Crystal	Space group	Functional	Result
La2AuGe2	#12	DFT-r2SCAN	convex hull distance ΔE_hull 43 meV atom⁻¹; E_coh 4.73 eV per atom; density of states at the Fermi level 0.35 per eV per atom; bare Sommerfeld coefficient 4.10 mJ/(mol K²); mass per unit volume 8.14 g/cm3; formation energy E_f calculated with spin–orbit coupling (SOC) -0.933 eV per atom
Sc4FeIr	#15	DFT-r2SCAN	convex hull distance ΔE_hull 137 meV atom⁻¹; E_coh 5.02 eV per atom; density of states at the Fermi level 0.79 per eV per atom; bare Sommerfeld coefficient 11.10 mJ/(mol K²); mass per unit volume 5.94 g/cm3; formation energy E_f calculated with spin–orbit coupling (SOC) -0.368 eV per atom
Ba2PtCu6Ga	#166	DFT-r2SCAN	convex hull distance ΔE_hull 93 meV atom⁻¹; E_coh 3.80 eV per atom; density of states at the Fermi level 0.36 per eV per atom; bare Sommerfeld coefficient 8.4 mJ/(mol K²); mass per unit volume 7.72 g/cm3; formation energy E_f calculated with spin–orbit coupling (SOC) -0.200 eV per atom
CsGdCuS3	#63	r2SCAN+rVV10	convex hull distance ΔE_hull 42 meV atom⁻¹; E_coh 4.56 eV per atom; density of states at the Fermi level 0.44 per eV per atom; bare Sommerfeld coefficient 6.24 mJ/(mol K²); mass per unit volume 4.73 g/cm3
VIr	Cmmm	DFT-r2SCAN	convex hull distance ΔE_hull 20 meV atom⁻¹; E_coh 6.48 eV per atom; density of states at the Fermi level 0.35 per eV per atom; bare Sommerfeld coefficient 1.68 mJ/(mol K²); mass per unit volume 14.75 g/cm3; formation energy E_f calculated with spin–orbit coupling (SOC) -0.582 eV per atom
La2Ru2Ga2B	#12	DFT-r2SCAN	convex hull distance ΔE_hull 38 meV atom⁻¹; E_coh 5.22 eV per atom; density of states at the Fermi level 0.63 per eV per atom; bare Sommerfeld coefficient 10.43 mJ/(mol K²); mass per unit volume 7.50 g/cm3
In2Ga3Sn	C2/c	DFT-r2SCAN	convex hull distance ΔE_hull 125 meV atom⁻¹; E_coh 2.64 eV per atom; density of states at the Fermi level 0.40 per eV per atom; bare Sommerfeld coefficient 5.70 mJ/(mol K²); mass per unit volume 6.79 g/cm3; formation energy E_f calculated with spin–orbit coupling (SOC) 0.126 eV per atom
RhIr4Ga5	P4/mmm	DFT-r2SCAN	convex hull distance ΔE_hull 7 meV atom⁻¹; E_coh 5.31 eV per atom; density of states at the Fermi level 0.26 per eV per atom; bare Sommerfeld coefficient 6.1 mJ/(mol K²); mass per unit volume 14.7 g/cm3; formation energy E_f calculated with spin–orbit coupling (SOC) -0.470 eV per atom
Sc3CoRu2	Cmmm	DFT-r2SCAN	convex hull distance ΔE_hull 10 meV atom⁻¹; E_coh 5.38 eV per atom; density of states at the Fermi level 0.49 per eV per atom; bare Sommerfeld coefficient 6.90 mJ/(mol K²); mass per unit volume 6.81 g/cm3
MnPd4Al3	#166	DFT-r2SCAN	convex hull distance ΔE_hull 19 meV atom⁻¹; E_coh 4.61 eV per atom; density of states at the Fermi level 0.32 per eV per atom; bare Sommerfeld coefficient 6.08 mJ/(mol K²); mass per unit volume 8.10 g/cm3
AgAu2AlTe4	#121	r2SCAN+rVV10	convex hull distance ΔE_hull 117 meV atom⁻¹; E_coh 3.19 eV per atom; density of states at the Fermi level 0.61 per eV per atom; bare Sommerfeld coefficient 11.44 mJ/(mol K²); mass per unit volume 7.23 g/cm3; formation energy E_f calculated with spin–orbit coupling (SOC) -0.118 eV per atom
Ca6Au5P	#65	DFT-r2SCAN	convex hull distance ΔE_hull 53 meV atom⁻¹; E_coh 3.64 eV per atom; density of states at the Fermi level 0.44 per eV per atom; bare Sommerfeld coefficient 12.6 mJ/(mol K²); mass per unit volume 7.50 g/cm3; formation energy E_f calculated with spin–orbit coupling (SOC) -0.890 eV per atom
K2IrBr6	C2/m	r2SCAN+rVV10	convex hull distance ΔE_hull 6 meV atom⁻¹; E_coh 3.12 eV per atom; density of states at the Fermi level 0.46 per eV per atom; bare Sommerfeld coefficient 9.63 mJ/(mol K²); mass per unit volume 4.76 g/cm3; formation energy E_f calculated with spin–orbit coupling (SOC) -1.095 eV per atom
La4CoAg3	#123	DFT-r2SCAN	convex hull distance ΔE_hull 38 meV atom⁻¹; E_coh 3.81 eV per atom; density of states at the Fermi level 0.86 per eV per atom; bare Sommerfeld coefficient 16.24 mJ/(mol K²); mass per unit volume 7.36 g/cm3
Co3Ge	#225	DFT-r2SCAN	convex hull distance ΔE_hull 34 meV atom⁻¹; E_coh 4.53 eV per atom; density of states at the Fermi level 0.74 per eV per atom; bare Sommerfeld coefficient 6.96 mJ/(mol K²); mass per unit volume 9.18 g/cm3
LaAu8Zn4	#139	DFT-r2SCAN	convex hull distance ΔE_hull 3 meV atom⁻¹; E_coh 3.26 eV per atom; density of states at the Fermi level 0.32 per eV per atom; bare Sommerfeld coefficient 9.8 mJ/(mol K²); mass per unit volume 14.2 g/cm3; formation energy E_f calculated with spin–orbit coupling (SOC) -0.401 eV per atom
RbTlPSe4	P21/m	r2SCAN+rVV10	convex hull distance ΔE_hull 97 meV atom⁻¹; E_coh 3.00 eV per atom; density of states at the Fermi level 0.56 per eV per atom; bare Sommerfeld coefficient 9.24 mJ/(mol K²); mass per unit volume 5.06 g/cm3; formation energy E_f calculated with spin–orbit coupling (SOC) -0.476 eV per atom
MnNi14Sb	#123	DFT-r2SCAN	convex hull distance ΔE_hull 42 meV atom⁻¹; E_coh 4.47 eV per atom; density of states at the Fermi level 1.18 per eV per atom; bare Sommerfeld coefficient 44.5 mJ/(mol K²); mass per unit volume 9.23 g/cm3; formation energy E_f calculated with spin–orbit coupling (SOC) -0.039 eV per atom
BaFeRuP2	#119	DFT-r2SCAN	convex hull distance ΔE_hull 48 meV atom⁻¹; E_coh 4.85 eV per atom; density of states at the Fermi level 0.21 per eV per atom; bare Sommerfeld coefficient 2.55 mJ/(mol K²); mass per unit volume 6.10 g/cm3
NiPtCu2	#12	DFT-r2SCAN	convex hull distance ΔE_hull 43 meV atom⁻¹; E_coh 4.62 eV per atom; density of states at the Fermi level 0.46 per eV per atom; bare Sommerfeld coefficient 4.36 mJ/(mol K²); mass per unit volume 12.88 g/cm3; formation energy E_f calculated with spin–orbit coupling (SOC) -0.092 eV per atom
Tl3Sr2CeSe6	#12	r2SCAN+rVV10	convex hull distance ΔE_hull 66 meV atom⁻¹; E_coh 4.01 eV per atom; density of states at the Fermi level 0.58 per eV per atom; bare Sommerfeld coefficient 16.3 mJ/(mol K²); mass per unit volume 6.41 g/cm3; formation energy E_f calculated with spin–orbit coupling (SOC) -1.356 eV per atom
CuCr4GeS8	#216	DFT-r2SCAN	convex hull distance ΔE_hull 4 meV atom⁻¹; E_coh 4.11 eV per atom; density of states at the Fermi level 0.11 per eV per atom; bare Sommerfeld coefficient 3.6 mJ/(mol K²); mass per unit volume 4.00 g/cm3
Ta6CoRh5	#71	DFT-r2SCAN	convex hull distance ΔE_hull 58 meV atom⁻¹; E_coh 7.05 eV per atom; density of states at the Fermi level 0.76 per eV per atom; bare Sommerfeld coefficient 21.4 mJ/(mol K²); mass per unit volume 14.91 g/cm3; formation energy E_f calculated with spin–orbit coupling (SOC) -0.418 eV per atom
Hf2Zr3N4	#164	DFT-r2SCAN	convex hull distance ΔE_hull 39 meV atom⁻¹; E_coh 7.17 eV per atom; density of states at the Fermi level 0.45 per eV per atom; bare Sommerfeld coefficient 9.45 mJ/(mol K²); mass per unit volume 9.57 g/cm3; formation energy E_f calculated with spin–orbit coupling (SOC) -1.731 eV per atom
CeIrSi2	#63	DFT-r2SCAN	convex hull distance ΔE_hull 8 meV atom⁻¹; E_coh 6.11 eV per atom; density of states at the Fermi level 0.90 per eV per atom; bare Sommerfeld coefficient 8.48 mJ/(mol K²); mass per unit volume 8.68 g/cm3
TiCoPt2	P4/mmm	DFT-r2SCAN	convex hull distance ΔE_hull 0.0 meV atom⁻¹; E_coh 5.95 eV per atom; density of states at the Fermi level 0.25 per eV per atom; bare Sommerfeld coefficient 2.32 mJ/(mol K²); mass per unit volume 14.71 g/cm3; formation energy E_f calculated with spin–orbit coupling (SOC) -0.752 eV per atom
Pd5In	P-62m	DFT-r2SCAN	convex hull distance ΔE_hull 12 meV atom⁻¹; E_coh 4.15 eV per atom; density of states at the Fermi level 0.68 per eV per atom; bare Sommerfeld coefficient 9.54 mJ/(mol K²); mass per unit volume 11.46 g/cm3
Y2Ru3Ir	#166	DFT-r2SCAN	convex hull distance ΔE_hull 22 meV atom⁻¹; E_coh 6.17 eV per atom; density of states at the Fermi level 0.77 per eV per atom; bare Sommerfeld coefficient 10.92 mJ/(mol K²); mass per unit volume 10.53 g/cm3; formation energy E_f calculated with spin–orbit coupling (SOC) -0.460 eV per atom
La2MgNi3P4	#115	DFT-r2SCAN	convex hull distance ΔE_hull 83 meV atom⁻¹; E_coh 4.74 eV per atom; density of states at the Fermi level 0.30 per eV per atom; bare Sommerfeld coefficient 7.0 mJ/(mol K²); mass per unit volume 6.05 g/cm3
NiPd3Cu4	P4/mmm	DFT-r2SCAN	convex hull distance ΔE_hull 44 meV atom⁻¹; E_coh 4.13 eV per atom; density of states at the Fermi level 0.51 per eV per atom; bare Sommerfeld coefficient 9.60 mJ/(mol K²); mass per unit volume 10.35 g/cm3
Er5Ru19P12	#189	DFT-r2SCAN	convex hull distance ΔE_hull 0.0 meV atom⁻¹; density of states at the Fermi level 0.41 per eV per atom; bare Sommerfeld coefficient 34.9 mJ/(mol K²); mass per unit volume 9.86 g/cm3
Ti2ZnSn	#139	DFT-r2SCAN	convex hull distance ΔE_hull 66 meV atom⁻¹; E_coh 3.85 eV per atom; density of states at the Fermi level 0.69 per eV per atom; bare Sommerfeld coefficient 6.48 mJ/(mol K²); mass per unit volume 6.83 g/cm3; formation energy E_f calculated with spin–orbit coupling (SOC) -0.325 eV per atom